| compound | space group | theory | result |
|---|---|---|---|
| Ag5 F12 Zn2 | #12 | r2SCAN | total spin moment 0.00 μB/formula unit |
| forsterite (Mg₂SiO₄) | - | r2SCANh | magnetic moment 0.00 μB per formula unit |
| Cu6 Ge1 | #148 | r2SCAN | magnetic moment 0.00 μB/formula unit |
| Br1 Hg27 S26 | #216 | HSEsol | net magnetic moment 0.00 μB per formula unit |
| Ag2 Sc1 | #139 | r2SCAN+rVV10 | total spin moment 0.00 μB per formula unit |
| KPbCl5 | I4mm | r2SCAN | total spin moment 0.00 μB per formula unit |
| C6 Ca2 Mg3 O18 Rb2 | #148 | HSE06+D3 | net magnetic moment 0.00 μB per formula unit |
| Bi2TcO5 | P4/ncc | r2SCAN+rVV10 | magnetic moment 0.00 μB/formula unit |